Crystal & Symmetry & Method & Result \\
\hline
Ba8Bi8AtCl39 & P2 & r2SCAN, without spin-orbit coupling, at 300 K & conduction-band density of states effective mass 2.22 m_0; m*$_{DOS}$,h 1.12 m_0 \\
monoclinic YSnF$_7$ & P2$_1$, no. 4 & r2SCAN & conduction-band density of states effective mass 0.85 m_0; m*$_{DOS}$,h 13.73 m_0; smallest vertical gap to the next band up among states near the conduction band edge 0.79 eV; lightest principal electron mass 0.82 m_0; largest principal value of the conduction-band effective mass tensor 1.00 m_0; energy separation between the CBM and the opposite-spin conduction band edge 0.00 eV \\